{"formula": "NaInNpBr6", "sg": "P-31c", "xc": "r2SCAN+U", "magnetic moment [Bohr magnetons per atom]": 0.00}
{"formula": "Ti6Rh7Al16", "sg": "Fm-3m", "xc": "r2SCAN", "remark": "the magnetic order is undecided", "magnetic moment [Bohr magnetons per atom]": 0.02}
{"formula": "CePt4Ge12", "sg": "Im-3", "xc": "r2SCAN", "magnetic moment [Bohr magnetons per atom]": 0.00}
{"formula": "CaTiTeO6", "sg": "P312", "xc": "HSE06", "magnetic moment [Bohr magnetons per atom]": 0.00}
{"formula": "TaNb2MoCo8", "sg": "P3m1", "xc": "r2SCAN", "magnetic moment [Bohr magnetons per atom]": 1.22}
{"formula": "Ba2ThHf6O16", "sg": "R-3", "xc": "r2SCAN", "magnetic moment [Bohr magnetons per atom]": 0.00}
{"formula": "SrCoIn4", "sg": "Cmcm", "xc": "r2SCAN", "magnetic moment [Bohr magnetons per atom]": 0.00}
{"formula": "Nd3CdO", "sg": "Pm-3m", "xc": "r2SCAN", "remark": "4f moments left out", "magnetic moment [Bohr magnetons per atom]": 0.00}
{"formula": "half-Heusler TiPtSn", "xc": "r2SCAN", "magnetic moment [Bohr magnetons per atom]": 0.00}
{"formula": "Cr3Al", "sg": "Fm-3m", "xc": "HSE06", "remark": "doubtful", "magnetic moment [Bohr magnetons per atom]": 0.75}
{"formula": "HfGeS", "sg": "P4/nmm", "xc": "r2SCAN+rVV10", "magnetic moment [Bohr magnetons per atom]": 0.00}
{"formula": "MgRu3Sb3", "sg": "P-4", "xc": "r2SCAN+rVV10", "magnetic moment [Bohr magnetons per atom]": 0.00}
{"formula": "Ti5Pd6Zn", "sg": "Immm", "xc": "r2SCAN", "magnetic moment [Bohr magnetons per atom]": 0.00}
{"formula": "RhPt4", "case": "slab cut parallel to the (110) plane, about 9 Å thick ({210} on the underlying cubic axes), with Co for the outermost Pt", "xc": "PBEsol", "magnetic moment [Bohr magnetons per atom]": 0.71}
{"formula": "Mn2Ag2AsS6", "sg": "C2/m", "case": "spins alternating (100) planes", "xc": "OFR2", "magnetic moment [Bohr magnetons per atom]": 0.00}
{"formula": "Ca8In2Sn", "sg": "C2/m", "xc": "r2SCAN", "magnetic moment [Bohr magnetons per atom]": 0.13}
{"formula": "La6Au2NS", "sg": "P2_1/c", "xc": "r2SCAN+rVV10", "magnetic moment [Bohr magnetons per atom]": 0.08}
{"formula": "tellurohauchecornite (BiNi9TeS8)", "xc": "r2SCAN", "magnetic moment [Bohr magnetons per atom]": 0.00}
{"formula": "Ti4Mn2Ge5", "sg": "Ibam", "xc": "r2SCAN", "magnetic moment [Bohr magnetons per atom]": 0.00}
{"formula": "(110)-oriented Ti3Fe4Ga surface", "sg": "P4/mmm", "case": "8.2 Å film", "xc": "r2SCAN", "remark": "doubtful", "magnetic moment [Bohr magnetons per atom]": 0.50}
{"formula": "Re3Se2Te4", "sg": "P-6m2", "xc": "vdW-DF-cx+SOC", "magnetic moment [Bohr magnetons per atom]": 0.01}
{"formula": "NaTl2ScF6", "sg": "Fm-3m", "xc": "r2SCAN", "magnetic moment [Bohr magnetons per atom]": 0.00}
{"formula": "Rb2CuFeSe4", "sg": "Fddd", "xc": "r2SCAN+rVV10", "magnetic moment [Bohr magnetons per atom]": 0.38}
{"formula": "CuTaO3", "sg": "C2/m", "xc": "r2SCAN+rVV10", "magnetic moment [Bohr magnetons per atom]": 0.00}